Calculated properties

Calculations on Ba₃InSn₂O₉ (space group #164) with r²SCAN yield a net spin magnetic moment including spin–orbit interaction of 1.00 μB per formula unit. With r²SCAN, we obtain for the TmOsB₄(041) surface (space group #55) (2 B termination above B) a tensile surface stress τ averaged over in-plane directions of 2.9 N/m. With r2SCAN+rVV10, we obtain for InSe(0001) [P6₃/mmc]/Sr₃V₂O₈(0001) an ideal work of separation of 0.26 J/m^2, a shortest film–substrate distance of 3.19 Å and an interfacial dipole shift of 0.45 eV. With PET-OMat-S (machine-learned potential), we obtain for AgZn₂AlO₄ (space group #121) a polycrystalline shear modulus in the Voigt-Reuss-Hill approximation of 33.39 GPa, a Young's modulus (Voigt–Reuss–Hill average) of 91.72 GPa, a single-crystal elastic constant C11 of 160.8 GPa, a single-crystal elastic constant C12 of 117.3 GPa, a single-crystal elastic constant C13 of 105.9 GPa and a single-crystal elastic constant C33 of 127.5 GPa. With r²SCAN, we obtain for Ag₂CdSiSe₂S₂ (space group #5) a 11 component of the elastic stiffness tensor in Voigt notation of 74.1 GPa, a 12 component of the elastic stiffness tensor in Voigt notation of 48.0 GPa, a 13 component of the elastic stiffness tensor in Voigt notation of 44.2 GPa, a 22 component of the elastic stiffness tensor in Voigt notation of 69.2 GPa, a 23 component of the elastic stiffness tensor in Voigt notation of 50.3 GPa and a 33 component of the elastic stiffness tensor in Voigt notation of 77.0 GPa. Calculations on hole carriers in Na₂Sb₂(C₂O₄)F₆ (space group #15) with HSE06 + spin-orbit coupling yield a highest power factor normalised by the relaxation time at room temperature of 7.0 ×10¹⁰ W/(m K² s), a highest power factor normalised by the relaxation time at 600 K of 14 ×10¹⁰ W/(m K² s) and a highest power factor normalised by the relaxation time at 900 K of 18 ×10¹⁰ W/(m K² s). With PBEsol+DMFT at 600 K, paramagnetic, we obtain for CrGeMoO6 (space group P-421m) (double counting: following, kelvin: 600) a paramagnetic bandgap Eg calculated with DMFT of 0.7 eV, a max. long-lived local moment mz (DMFT, PM phase) of 2.90 μ_B and a maximum instantaneous local moment along a single axis (DMFT) of 3.09 μ_B. With r2SCAN+rVV10 with HSE06 band edges, we obtain for a Zn self-interstitial in zinc telluride (space group #216) (at the chemical potential limit most favorable to the defect) a ΔHf (EF = E_VBM + Eg/2) of 2.33 eV. Calculations on strontium nitride iodide (space group #166) with r²SCAN yield a mass per unit volume of 4.85 g/cm^3, a decomposition energy (negative if stable) of -67 meV atom⁻¹ and a cohesive energy of 3.71 eV per atom. Calculations on CaRuO₄ (space group #2) with HSE06 yield a formation enthalpy of -1.60 eV per atom. Calculations on Rb₃Rh₂IrSe₆ (space group #12) with HSE06 yield a calculated band gap of 1.75 eV. With r²SCAN, we obtain for holmium phosphate (space group #141) (temperature: 300 K) a κ_lat of 16 W/(m·K), an isotopically pure lattice thermal conductivity of 16 W/(m·K), a lattice thermal conductivity at a grain size of 100 nm of 8.6 W/(m·K), a thermal diffusivity due to phonons of 6.9 mm²/s, a CV of 2.33 MJ/(m³ K) and a heat-capacity-weighted anharmonic linewidth-to-frequency ratio in percent of 1.1.